Task: estimate the DFT (r2SCAN) result for olivine-type NaYGeO₄ (remark: without LO-TO splitting).
Answer: highest-frequency Γ mode without LO–TO splitting 839 cm^-1